Crystal, Symmetry, Case, Method, Result
C12H9ClN2S, P-1, -, r2SCAN+rVV10, 2p-projected electron count per C site in the occupied bands 2.8; DOS-weighted average of E − E_VBM over occupied C 2p states -5.42 eV; 1s-projected electron count per H site in the occupied bands 0.7; DOS-weighted average of E − E_VBM over occupied H 1s states -6.32 eV; 2p-projected electron count per N site in the occupied bands 3.4; DOS-weighted average of E − E_VBM over occupied N 2p states -5.23 eV
hafnium(IV) oxide (HfO₂), Pca2₁, Nb substituting for Hf, r2SCAN with HSE06 band edges, emission FWHM at 300 K for hole capture in charge state 0 0.65 eV
Hf-V-Sn compound Hf₄VSn, C2/c, -, r2SCAN meta-GGA, magnetisation μ_0M 0.027 T; spin polarization ratio at the Fermi level 1 %
LiN₄Na₃O₁₂, R32, -, HSE06 hybrid DFT, calculated min. direct gap 5.06 eV; calculated SOC-corrected band gap 5.02 eV
Co-Pt compound CoPt₃, Cmmm, -, r2SCAN meta-GGA, C44 126 GPa; C55 75.9 GPa; C66 121 GPa
STe₃Zn₄, Amm2, -, PET-OMat-S (machine-learned potential), lowest Γ-point phonon frequency excluding acoustic modes (imaginary reported as negative) 31.40 1/cm
scandium sulphate (Sc₂(SO₄)₃), R3̄c, "(011̄2) surface, O termination above SO₂, from the bulk band edges", HSE06 hybrid DFT, E_vac − E_VBM 9.60 eV
cesium silver hafnium telluride CsAgHfTe₃, P2₁/m, Sr substituting for Ag, r2SCAN+rVV10 with HSE06 band edges, trap level E_t − E_v (0/+) 0.73 eV; donor ionization energy (0/+) 0.05 eV
Mg3PdAu4, P4/mmm, -, r2SCAN meta-GGA, mean atomic volume 17.0 Å3/atom
AlB₂GaO₆, R3̄, valence-band holes, r2SCAN+SOC, (PF/τ)_max (300 K) 24 ×10¹⁰ W/(m K² s); (PF/τ)_max (600 K) 51 ×10¹⁰ W/(m K² s); (PF/τ)_max (900 K) 62 ×10¹⁰ W/(m K² s)
L21 Au₂CeIn, -, -, r2SCAN meta-GGA, net spin moment 0.00 Bohr magnetons per atom
copper oxide Cu₈O₇, I4̄m2, -, r2SCAN+U, DOS(E_F) 0.13 per eV per atom
Y3ScO6, Ia-3, interstitial Sc, r2SCAN with HSE06 band edges, acceptor ionization energy (-/0) 4.83 eV; trap depth E_c − E_t (-/0) 0.54 eV; trap level E_t − E_v (2-/-) 5.12 eV; trap depth E_c − E_t (2-/-) 0.25 eV; trap level E_t − E_v (3-/2-) 5.32 eV; trap depth E_c − E_t (3-/2-) 0.04 eV
Sr2SmSbO6, P21/c, "Mg on Sm's site, in the growth that favours it most", r2SCAN with HSE06 band edges, defect formation energy of the +1 charge state for E_F at the valence band edge 1.29 eV; defect formation energy of the 0 charge state for E_F at the valence band edge 1.34 eV; defect formation energy of the -1 charge state for E_F at the valence band edge 2.48 eV
Zr-Au-In compound Zr₃AuIn₂, P4/mmm, "(001) surface, Zr termination above In, Zr and Au and, on the other side, In termination above Zr and Au", r2SCAN meta-GGA, γ_avg 1.86 J m⁻²; tensile surface stress averaged over both faces and all in-plane directions 0.7 N/m
bismuth indium sulfide Bi₂In₄S₉, P2₁/m, -, r2SCAN and r2SCAN+rVV10, static dielectric constant 29.9
bismuth magnesium tin oxide Bi₂MgSnO₆, P2₁/c, -, r2SCAN meta-GGA, conduction-band effective mass at 16° from the c axis 0.43 m₀; electron effective mass m* along a direction tilted 16° from the reciprocal axis a* 0.88 m₀; electron effective mass along b 2.0 m₀
SrGe6N8, Imm2, -, r2SCAN meta-GGA, E_f -0.33 eV/atom
MoCr2Si, Ama2, -, r2SCAN meta-GGA, Drude plasma frequency 3.43 eV; Fermi velocity v_F (rms) 3.31 ×10⁵ m/s; bulk resistivity × electron mean free path 14.3 ×10⁻¹⁶ Ω m²; minimum unscreened plasma frequency 2.73 eV; plasma frequency along the direction where it is highest 4.51 eV; best-axis ρλ 8.49 ×10⁻¹⁶ Ω m²
Sc-Au-Ga compound ScAuGa, P6̄2m, -, r2SCAN meta-GGA, magnitude of e²qQ/h at the Ga site 17.5 MHz; Ga NQR frequency ν_NQR (highest line) 10.0 MHz
hafnium aluminum silicide Hf₂Al₃Si₂, C2/m, -, r2SCAN meta-GGA, C44 89.8 GPa; C55 67.3 GPa; C66 73.8 GPa; C15 -23.4 GPa; C25 19.8 GPa; C35 -10.0 GPa
Ti3NbGa2N2, P3m1, -, r2SCAN meta-GGA, CIELAB lightness 79; CIELAB a* -5; colour coordinate b* 2; metric chroma C*_ab 5
AsSc₃Te(100) slab, P2₁/m, Sc termination above Te, r2SCAN meta-GGA, vacuum work function 2.69 eV
Ba2LaRuO6, R-3, +1.6% uniaxial strain along [1-100], r2SCAN meta-GGA, net spin moment 0.30 Bohr magnetons per atom